Computed values

Formula, Symmetry, Theory, Result
Ca3VI8, R-3m, hybrid DFT (HSE06), size of the largest magnetic moment inside any vanadium atomic sphere 2.73 Bohr magnetons
Na3Fe2(PO4)3, C2/c, hybrid DFT (HSE06), size of the largest magnetic moment inside any iron atomic sphere 4.04 Bohr magnetons